Simulation summary

According to revTPSS, Pb7O4(BO3)Br3 (#15) has a unit-cell volume (144 atoms) of 3102 Å³.

According to rev-vdW-DF2, LaIrGe2 (Cmcm) has a unit cell volume of 342.8 Å³, a number of formula units Z of 4 and a volume per atom of 21.43 Å³.

According to r2SCAN meta-GGA, Sr2Pd2Ag (#71) has a cell volume V (10 atoms) of 244.1 Å³.

According to DFT (PBEsol), Ca2Pd3Au (#166) has a volume of the conventional unit cell (hexagonal axes) of 340.0 Å³, a number of atoms in the cell of 18 and a volume per atom of 18.89 Å³.

At the PET-MAD-S 1.6 (machine-learned potential) level, Pb5S3Se2 (#166) shows a volume of the unit cell (hexagonal axes) of 835.9 Å³, a number of atoms in the cell of 30 and a volume per atom of 27.86 Å³.

According to PBE+D3(BJ), Sn4GeSe10 (#164) has a cell volume V of 371.8 Å³ and a number of formula units Z of 1.

According to r2SCAN+rVV10, RbTlIBr (P4/mmm) has a unit cell volume of 167.9 Å³ and a number of atoms in the cell of 4.

According to r2SCAN meta-GGA, Zn2SeTe (#59) has a unit-cell volume of 169.3 Å³ and a number of formula units Z of 2.

According to PET-OMAD-S (machine-learned potential), CsTlO2 (#160) has a volume of the conventional unit cell (hexagonal axes, Z = 3) of 215.8 Å³.

At the r2SCAN meta-GGA level, Co5AgAl6 (#65) shows a cell volume V (Z = 2) of 292.0 Å³.

At the r2SCAN meta-GGA level, Y3Zr9Pt9Au3Sb16 (#160) shows a cell volume V (hexagonal axes, 120 atoms) of 2975 Å³ and a volume per atom of 24.79 Å³.

According to DFT (PBEsol), KNaBiNbO6 (#47) has a unit-cell volume (Z = 1) of 137.7 Å³ and a volume per atom of 13.77 Å³.